[r2SCAN+rVV10] CdIn4As4Se [R3m]: nearest neighbours (Cd–As) = 2.59 Å, nearest neighbours (In–As) = 2.62 Å, nearest neighbours (In–Se) = 2.62 Å
[r2SCAN+rVV10] RbPbCl3 [R-3]: calculated band gap = 4.02 eV